Computed values

- CsKMgSnS4 [I222, #23]: GAM unit-cell volume (16 atoms) 472.3 Å³, volume per atom 29.52 Å³
- RhBe8Sn3Si4As16 [I-4]: r2SCANh cell volume V (Z = 2) 1281 Å³
- LiAgSr2As2 [P-4m2, #115]: DFT (PBEsol) cell volume V (6 atoms) 139.3 Å³, volume per atom 23.21 Å³
- D03 Mn3Si: DFT (PBEsol) unit cell volume (16 atoms) 170.9 Å³
- RbTlZn2Sb2 [P-3m1, #164]: MACE-MPA-0 (machine-learned potential) unit cell volume 196.2 Å³, number of formula units Z 1
- NaPHSe3 [C2/m]: r2SCAN meta-GGA volume of the conventional unit cell 554.6 Å³, number of formula units Z 4
- GaBNP [P-6m2, #187]: r2SCAN+D3(BJ) unit-cell volume 61.53 Å³, number of atoms in the cell 4, volume per atom 15.38 Å³
- Ga3InP4 [R3m, #160]: MACE-MPA-0+D3(BJ) (machine-learned potential) cell volume (hexagonal axes) 519.4 Å³, number of formula units Z 3, volume per atom 21.64 Å³
- KSiBO4 [P31c, #159]: HSE06 hybrid DFT cell volume V (14 atoms) 163.8 Å³
- AuCrTe2 [R-3m, #166]: DFT (PBEsol) conventional cell volume (hexagonal axes, Z = 3) 322.3 Å³
- Rh3Sb [P63/mmc, #194]: MS-B86bl unit cell volume 120.3 Å³, number of formula units Z 2, volume per atom 15.04 Å³
- Sr2CrReO6 [Fm-3m, #225]: MACE-MPA-0 (machine-learned potential) unit cell volume (40 atoms) 497.6 Å³
- NbW3S7Se [P3m1, #156]: PBE+D3(BJ) unit cell volume (Z = 1) 215.3 Å³
- CaPbTi2O6 [I4mm]: MACE-MPA-0 (machine-learned potential) cell volume (Z = 2) 272.4 Å³
- In5GaN6 [P31m, #157]: r2SCAN meta-GGA volume of the conventional unit cell (12 atoms) 177.6 Å³, volume per atom 14.80 Å³
- Ag5AlTe4 [P1, #1]: r2SCAN+rVV10 unit-cell volume 266.1 Å³, number of formula units Z 1
- Pd4GeSi [P-6m2, #187]: DFT (PBEsol) cell volume V (6 atoms) 85.37 Å³
- Sr3CaSe4 [Pm-3m, #221]: DFT (PBEsol) cell volume V 230.6 Å³, number of atoms in the cell 8, volume per atom 28.82 Å³
- CoSnPb [Ima2, #46]: PET-OMat-S (machine-learned potential) cell volume 239.6 Å³, number of formula units Z 4
- V2CP MAX phase [P63/mmc, #194]: DFT (PBEsol) unit cell volume (8 atoms) 86.35 Å³
- Ga2Sb2Te5 [P-3m1]: rev-vdW-DF2 unit cell volume 267.2 Å³, number of formula units Z 1
- Lu4Ti3O12 [R-3, #148]: DFT (PBEsol) cell volume V (hexagonal axes, Z = 3) 624.9 Å³
- RuNiCoGa [F-43m]: r2SCAN-L volume of the conventional unit cell (16 atoms) 197.5 Å³
- La4Sn5Si2 [P2/m]: r2SCAN meta-GGA cell volume (11 atoms) 309.0 Å³